* a-Si0.8Be0.2O1.8/gallium nitride heterojunction: r2SCAN (remark: a learned potential made the glass) mass density of the insulator 2.295 g/cm³, ε_inf (insulator) 2.217